Compound  Space group  Method  ħω_p (Drude) [eV]
D019 Mn3Ga  -  r²SCAN, from the optical spectrum  2.79
Y2Ni12P7  No. 174  r²SCAN+rVV10, from the optical spectrum  1.94
Ti4Pd15Au  No. 123  r²SCAN, from the optical spectrum  3.26